First-principles data

We ran r2SCAN+rVV10 on Na2MgUTe4 (P2/m, #10) and found that its magnitude of m_s(U) with SOC is 2.05 μB and its net spin moment with SOC is 1.93 μB per formula unit. We ran r2SCAN+U on Na3LiPu2O6 (C2/m, #12) and found that its magnitude of m_s(Pu) with SOC is 3.39 μB.